Calculated properties

## Sc3Zr2 (C2/m)
r2SCAN meta-GGA results
magnetic moment: 1.37 μB per formula unit

## Bi3Te6Y (R3m)
HSE06+D3 results
net magnetic moment: 0.00 μB per formula unit